Simulation summary

## barium chromium nitride (Ba$_3$CrN$_3$) (Cmcm)
r2SCAN meta-GGA results
ω$_p$: 1.25 eV
r.m.s. Fermi speed: 1.90 ×10⁵ m/s
resistivity–mean free path product (ρλ): 66.1 ×10⁻¹⁶ Ω m²
smallest intraband plasma frequency: 1.14 eV
largest principal plasma frequency: 1.37 eV
resistivity–mean free path product along the best axis: 57.2 ×10⁻¹⁶ Ω m²

## Sr2IrAuAl4 intermetallic (Amm2)
r2SCAN meta-GGA results
ω$_p$: 3.75 eV
r.m.s. Fermi speed: 5.39 ×10⁵ m/s
resistivity–mean free path product (ρλ): 20.0 ×10⁻¹⁶ Ω m²
smallest intraband plasma frequency: 3.06 eV
largest principal plasma frequency: 4.52 eV
resistivity–mean free path product along the best axis: 14.8 ×10⁻¹⁶ Ω m²

## Ba$_6$P$_2$Br$_3$Cl (C2/m)
r2SCAN+rVV10 results
ω$_p$: 2.85 eV
r.m.s. Fermi speed: 5.55 ×10⁵ m/s
resistivity–mean free path product (ρλ): 34.9 ×10⁻¹⁶ Ω m²
smallest intraband plasma frequency: 2.75 eV
largest principal plasma frequency: 2.96 eV
resistivity–mean free path product along the best axis: 32.5 ×10⁻¹⁶ Ω m²

## LaAtBr (Cmcm)
r2SCAN+rVV10 results
ω$_p$: 2.42 eV
r.m.s. Fermi speed: 4.84 ×10⁵ m/s
resistivity–mean free path product (ρλ): 41.2 ×10⁻¹⁶ Ω m²
smallest intraband plasma frequency: 0.37 eV
largest principal plasma frequency: 3.00 eV
resistivity–mean free path product along the best axis: 26.8 ×10⁻¹⁶ Ω m²

## intermetallic Sc$_2$Pd$_2$Sn (R$\bar{3}$m)
r2SCAN meta-GGA results
ω$_p$: 1.59 eV
r.m.s. Fermi speed: 3.05 ×10⁵ m/s
resistivity–mean free path product (ρλ): 61.6 ×10⁻¹⁶ Ω m²
smallest intraband plasma frequency: 0.94 eV
largest principal plasma frequency: 1.83 eV
resistivity–mean free path product along the best axis: 46.5 ×10⁻¹⁶ Ω m²

## intermetallic TaNb$_3$Mn$_8$ (P1)
r2SCAN meta-GGA results
ω$_p$: 1.85 eV
r.m.s. Fermi speed: 1.59 ×10⁵ m/s
resistivity–mean free path product (ρλ): 25.3 ×10⁻¹⁶ Ω m²
smallest intraband plasma frequency: 1.62 eV
largest principal plasma frequency: 2.22 eV
resistivity–mean free path product along the best axis: 19.5 ×10⁻¹⁶ Ω m²

## NiPt12Cu6 (R-3)
r2SCAN meta-GGA results
ω$_p$: 2.66 eV
r.m.s. Fermi speed: 2.25 ×10⁵ m/s
resistivity–mean free path product (ρλ): 17.8 ×10⁻¹⁶ Ω m²
smallest intraband plasma frequency: 2.59 eV
largest principal plasma frequency: 2.78 eV
resistivity–mean free path product along the best axis: 16.6 ×10⁻¹⁶ Ω m²

## intermetallic HfAu$_4$Al$_2$ (R$\bar{3}$m)
r2SCAN meta-GGA results
ω$_p$: 5.37 eV
r.m.s. Fermi speed: 6.55 ×10⁵ m/s
resistivity–mean free path product (ρλ): 12.0 ×10⁻¹⁶ Ω m²
smallest intraband plasma frequency: 4.74 eV
largest principal plasma frequency: 5.66 eV
resistivity–mean free path product along the best axis: 11.1 ×10⁻¹⁶ Ω m²

## Y2MoMnSi2C (Cm)
r2SCAN meta-GGA results
ω$_p$: 1.72 eV
r.m.s. Fermi speed: 2.08 ×10⁵ m/s
resistivity–mean free path product (ρλ): 36.2 ×10⁻¹⁶ Ω m²
smallest intraband plasma frequency: 1.15 eV
largest principal plasma frequency: 2.34 eV
resistivity–mean free path product along the best axis: 20.1 ×10⁻¹⁶ Ω m²

## barium zinc aluminum silicide (BaZn$_2$AlSi) (I4mm)
r2SCAN meta-GGA results
ω$_p$: 4.34 eV
r.m.s. Fermi speed: 6.97 ×10⁵ m/s
resistivity–mean free path product (ρλ): 19.5 ×10⁻¹⁶ Ω m²
smallest intraband plasma frequency: 3.39 eV
largest principal plasma frequency: 4.74 eV
resistivity–mean free path product along the best axis: 17.4 ×10⁻¹⁶ Ω m²

## intermetallic MgPtCuIn (F$\bar{4}$3m)
r2SCAN meta-GGA results
ω$_p$: 7.99 eV
r.m.s. Fermi speed: 11.9 ×10⁵ m/s
resistivity–mean free path product (ρλ): 9.20 ×10⁻¹⁶ Ω m²

## yttrium nickel arsenide (Y$_3$Ni$_7$As$_4$) (C2/m)
r2SCAN meta-GGA results
ω$_p$: 2.47 eV
r.m.s. Fermi speed: 2.40 ×10⁵ m/s
resistivity–mean free path product (ρλ): 21.5 ×10⁻¹⁶ Ω m²
smallest intraband plasma frequency: 2.10 eV
largest principal plasma frequency: 3.00 eV
resistivity–mean free path product along the best axis: 14.7 ×10⁻¹⁶ Ω m²

## Ba2In5Ge3 (P-4m2)
r2SCAN meta-GGA results
ω$_p$: 4.10 eV
r.m.s. Fermi speed: 7.52 ×10⁵ m/s
resistivity–mean free path product (ρλ): 23.9 ×10⁻¹⁶ Ω m²
smallest intraband plasma frequency: 0.99 eV
largest principal plasma frequency: 4.97 eV
resistivity–mean free path product along the best axis: 16.4 ×10⁻¹⁶ Ω m²

## CaSbS$_3$ (Pnma)
r2SCAN meta-GGA results
ω$_p$: 2.39 eV
r.m.s. Fermi speed: 4.73 ×10⁵ m/s
resistivity–mean free path product (ρλ): 42.7 ×10⁻¹⁶ Ω m²
smallest intraband plasma frequency: 1.48 eV
largest principal plasma frequency: 2.83 eV
resistivity–mean free path product along the best axis: 30.7 ×10⁻¹⁶ Ω m²

## Sr2IrPt3Si4 (P-4m2)
r2SCAN meta-GGA results
ω$_p$: 4.19 eV
r.m.s. Fermi speed: 5.94 ×10⁵ m/s
resistivity–mean free path product (ρλ): 17.4 ×10⁻¹⁶ Ω m²
smallest intraband plasma frequency: 1.51 eV
largest principal plasma frequency: 5.02 eV
resistivity–mean free path product along the best axis: 12.0 ×10⁻¹⁶ Ω m²

## intermetallic Pt$_3$AuZn$_8$ (I4/mmm)
r2SCAN meta-GGA results
ω$_p$: 6.81 eV
r.m.s. Fermi speed: 10.3 ×10⁵ m/s
resistivity–mean free path product (ρλ): 12.1 ×10⁻¹⁶ Ω m²
smallest intraband plasma frequency: 6.81 eV
largest principal plasma frequency: 6.82 eV
resistivity–mean free path product along the best axis: 11.8 ×10⁻¹⁶ Ω m²

## intermetallic Sr$_2$CoRhIn$_4$ (Amm2)
r2SCAN meta-GGA results
ω$_p$: 3.71 eV
r.m.s. Fermi speed: 5.15 ×10⁵ m/s
resistivity–mean free path product (ρλ): 19.7 ×10⁻¹⁶ Ω m²
smallest intraband plasma frequency: 3.10 eV
largest principal plasma frequency: 4.40 eV
resistivity–mean free path product along the best axis: 13.7 ×10⁻¹⁶ Ω m²

## L12 Cu3Ag (Pm-3m)
r2SCAN meta-GGA results
ω$_p$: 8.52 eV
r.m.s. Fermi speed: 11.4 ×10⁵ m/s
resistivity–mean free path product (ρλ): 8.02 ×10⁻¹⁶ Ω m²

## intermetallic LaPd$_3$Au$_2$ (P6/mmm)
r2SCAN meta-GGA results
ω$_p$: 3.98 eV
r.m.s. Fermi speed: 5.61 ×10⁵ m/s
resistivity–mean free path product (ρλ): 19.3 ×10⁻¹⁶ Ω m²
smallest intraband plasma frequency: 3.09 eV
largest principal plasma frequency: 5.34 eV
resistivity–mean free path product along the best axis: 12.3 ×10⁻¹⁶ Ω m²

## strontium aluminum iridium oxide (SrAlIrO$_6$) (P312)
r2SCAN meta-GGA results
ω$_p$: 0.38 eV
r.m.s. Fermi speed: 0.65 ×10⁵ m/s
resistivity–mean free path product (ρλ): 253 ×10⁻¹⁶ Ω m²
smallest intraband plasma frequency: 0.31 eV
largest principal plasma frequency: 0.41 eV
resistivity–mean free path product along the best axis: 236 ×10⁻¹⁶ Ω m²

## intermetallic Ba$_4$RhAg (C2/c)
r2SCAN meta-GGA results
ω$_p$: 1.34 eV
r.m.s. Fermi speed: 3.14 ×10⁵ m/s
resistivity–mean free path product (ρλ): 90.2 ×10⁻¹⁶ Ω m²
smallest intraband plasma frequency: 1.22 eV
largest principal plasma frequency: 1.52 eV
resistivity–mean free path product along the best axis: 73.7 ×10⁻¹⁶ Ω m²

## yttrium cobalt germanide (Y$_2$CoGe$_3$) (Cm)
r2SCAN meta-GGA results
ω$_p$: 2.84 eV
r.m.s. Fermi speed: 3.51 ×10⁵ m/s
resistivity–mean free path product (ρλ): 21.9 ×10⁻¹⁶ Ω m²
smallest intraband plasma frequency: 2.24 eV
largest principal plasma frequency: 3.19 eV
resistivity–mean free path product along the best axis: 17.2 ×10⁻¹⁶ Ω m²

## barium lead protactinium sulfide (Ba2PbPaS6) (P2_1/c)
r2SCAN+rVV10 results
ω$_p$: 1.30 eV
r.m.s. Fermi speed: 2.12 ×10⁵ m/s
resistivity–mean free path product (ρλ): 62.9 ×10⁻¹⁶ Ω m²
smallest intraband plasma frequency: 1.23 eV
largest principal plasma frequency: 1.42 eV
resistivity–mean free path product along the best axis: 58.1 ×10⁻¹⁶ Ω m²

## intermetallic CaLa$_2$Au$_8$ (C2/m)
r2SCAN meta-GGA results
ω$_p$: 3.40 eV
r.m.s. Fermi speed: 6.18 ×10⁵ m/s
resistivity–mean free path product (ρλ): 28.0 ×10⁻¹⁶ Ω m²
smallest intraband plasma frequency: 2.88 eV
largest principal plasma frequency: 4.24 eV
resistivity–mean free path product along the best axis: 19.1 ×10⁻¹⁶ Ω m²

## Ag2BiMnS4 (Pmn21)
r2SCAN meta-GGA results
ω$_p$: 1.36 eV
r.m.s. Fermi speed: 2.43 ×10⁵ m/s
resistivity–mean free path product (ρλ): 67.9 ×10⁻¹⁶ Ω m²
smallest intraband plasma frequency: 1.13 eV
largest principal plasma frequency: 1.61 eV
resistivity–mean free path product along the best axis: 52.2 ×10⁻¹⁶ Ω m²

## intermetallic SrMg$_2$Au$_2$In (P$\bar{3}$m1)
r2SCAN meta-GGA results
ω$_p$: 4.98 eV
r.m.s. Fermi speed: 7.86 ×10⁵ m/s
resistivity–mean free path product (ρλ): 17.0 ×10⁻¹⁶ Ω m²
smallest intraband plasma frequency: 3.37 eV
largest principal plasma frequency: 5.62 eV
resistivity–mean free path product along the best axis: 14.4 ×10⁻¹⁶ Ω m²

## intermetallic Ba$_3$CuZn$_3$ (C2/m)
r2SCAN meta-GGA results
ω$_p$: 2.19 eV
r.m.s. Fermi speed: 2.96 ×10⁵ m/s
resistivity–mean free path product (ρλ): 32.9 ×10⁻¹⁶ Ω m²
smallest intraband plasma frequency: 1.83 eV
largest principal plasma frequency: 2.46 eV
resistivity–mean free path product along the best axis: 27.3 ×10⁻¹⁶ Ω m²

## strontium rhodium silicide (SrRh$_3$Si$_2$) (P6/mmm)
r2SCAN meta-GGA results
ω$_p$: 4.86 eV
r.m.s. Fermi speed: 6.97 ×10⁵ m/s
resistivity–mean free path product (ρλ): 15.9 ×10⁻¹⁶ Ω m²
smallest intraband plasma frequency: 2.82 eV
largest principal plasma frequency: 7.41 eV
resistivity–mean free path product along the best axis: 7.41 ×10⁻¹⁶ Ω m²

## Mn3Fe2 (P4132)
r2SCAN meta-GGA results
ω$_p$: 2.14 eV
r.m.s. Fermi speed: 1.63 ×10⁵ m/s
resistivity–mean free path product (ρλ): 20.1 ×10⁻¹⁶ Ω m²
spin polarization of the current: 36 %

## scandium platinum silicide (Sc$_2$Pt$_5$Si$_3$) (Cmc2$_1$)
r2SCAN meta-GGA results
ω$_p$: 3.17 eV
r.m.s. Fermi speed: 4.04 ×10⁵ m/s
resistivity–mean free path product (ρλ): 20.6 ×10⁻¹⁶ Ω m²
smallest intraband plasma frequency: 1.76 eV
largest principal plasma frequency: 4.33 eV
resistivity–mean free path product along the best axis: 10.9 ×10⁻¹⁶ Ω m²

## intermetallic Sc$_4$HfRu (P4/mmm)
r2SCAN meta-GGA results
ω$_p$: 2.69 eV
r.m.s. Fermi speed: 2.59 ×10⁵ m/s
resistivity–mean free path product (ρλ): 19.1 ×10⁻¹⁶ Ω m²
smallest intraband plasma frequency: 1.77 eV
largest principal plasma frequency: 3.04 eV
resistivity–mean free path product along the best axis: 15.2 ×10⁻¹⁶ Ω m²

## La$_6$SbAs$_2$S$_3$ (C2/m)
r2SCAN+rVV10 results
ω$_p$: 3.50 eV
r.m.s. Fermi speed: 5.87 ×10⁵ m/s
resistivity–mean free path product (ρλ): 24.6 ×10⁻¹⁶ Ω m²
smallest intraband plasma frequency: 3.29 eV
largest principal plasma frequency: 3.87 eV
resistivity–mean free path product along the best axis: 21.0 ×10⁻¹⁶ Ω m²